DFT results

With r2SCAN+rVV10, we obtain for C5H4CaN2O5 (P21/c) an elastic stiffness C44 of 40.4 GPa, an elastic stiffness C55 of 13.0 GPa, an elastic stiffness C66 of 16.0 GPa, an elastic stiffness C15 of -3.2 GPa, an elastic stiffness C25 of 8.1 GPa and an elastic stiffness C35 of 9.6 GPa. With r2SCAN+rVV10, we obtain for monoclinic C16H12N2S2 (P21/m) an elastic stiffness C11 of 27.7 GPa, an elastic stiffness C12 of 6.8 GPa, an elastic stiffness C13 of 18.6 GPa, an elastic stiffness C22 of 33.7 GPa, an elastic stiffness C23 of 6.4 GPa and an elastic stiffness C33 of 21.8 GPa. Calculations on SrLaMnN4 (P21/m) with r2SCAN yield an elastic stiffness C44 of 32.8 GPa, an elastic stiffness C55 of 33.6 GPa, an elastic stiffness C66 of 29.9 GPa, an elastic stiffness C15 of -29.4 GPa, an elastic stiffness C25 of -3.2 GPa and an elastic stiffness C35 of -23.1 GPa. Calculations on tetragonal AsCoPt5 (P4/mmm) with r2SCAN yield an elastic stiffness C11 of 300 GPa, an elastic stiffness C12 of 191 GPa, an elastic stiffness C13 of 173 GPa, an elastic stiffness C33 of 279 GPa, an elastic stiffness C44 of 78.4 GPa and an elastic stiffness C66 of 122 GPa. Calculations on La4Al3O10 (I4/mmm) with r2SCAN yield an elastic stiffness C11 of 320 GPa, an elastic stiffness C12 of 132 GPa, an elastic stiffness C13 of 132 GPa, an elastic stiffness C33 of 323 GPa, an elastic stiffness C44 of 117 GPa and an elastic stiffness C66 of 151 GPa. Calculations on spinel cadmium chromite (Fd-3m) with r2SCAN+U yield an elastic stiffness C11 of 234 GPa, an elastic stiffness C12 of 161 GPa and an elastic stiffness C44 of 83.2 GPa. With r2SCAN, we obtain for orthorhombic IrSiTb (Pnma) an elastic stiffness C44 of 107 GPa, an elastic stiffness C55 of 84.0 GPa and an elastic stiffness C66 of 90.5 GPa. Calculations on tetragonal Co2CuGa3 (P4/mmm) with r2SCAN yield an elastic stiffness C11 of 219 GPa, an elastic stiffness C12 of 133 GPa, an elastic stiffness C13 of 136 GPa, an elastic stiffness C33 of 201 GPa, an elastic stiffness C44 of 95.5 GPa and an elastic stiffness C66 of 95.4 GPa. With r2SCAN+rVV10, we obtain for triclinic C12H10Cl2N2 (P-1) an elastic stiffness C24 of -0.4 GPa, an elastic stiffness C25 of 0.3 GPa, an elastic stiffness C26 of 1.9 GPa, an elastic stiffness C34 of 0.5 GPa, an elastic stiffness C35 of -5.3 GPa and an elastic stiffness C36 of 0.6 GPa. Calculations on AgAu5Bi (P4/mmm) with r2SCAN yield an elastic stiffness C11 of 117 GPa, an elastic stiffness C12 of 102 GPa, an elastic stiffness C13 of 96.9 GPa, an elastic stiffness C33 of 134 GPa, an elastic stiffness C44 of 21.5 GPa and an elastic stiffness C66 of 34.7 GPa. Calculations on triclinic C2H14Mn2N2O10P2 (P1) with r2SCAN+U+rVV10 yield an elastic stiffness C24 of 6.4 GPa, an elastic stiffness C25 of -3.4 GPa, an elastic stiffness C26 of -6.4 GPa, an elastic stiffness C34 of 0.7 GPa, an elastic stiffness C35 of -5.1 GPa and an elastic stiffness C36 of -5.7 GPa. With r2SCAN+U, we obtain for Cs3Mn3V4O16 (P-1) an elastic stiffness C45 of -2.9 GPa, an elastic stiffness C46 of 3.5 GPa and an elastic stiffness C56 of 1.6 GPa.